Ba₂B₃S₆F [P6̄c2] | HSE06 hybrid DFT | unit cell volume (24 atoms) 669.1 Å³
TiInBa₂Se₅ [Cmc2₁] | r2SCAN+rVV10 | unit cell volume 1014 Å³ | number of atoms in the cell 36
fcc Pd | AM05 | unit cell volume 57.68 Å³ | number of atoms in the cell 4
NiRaO₂ [Cmcm] | r2SCAN+rVV10 | unit cell volume (Z = 4) 262.6 Å³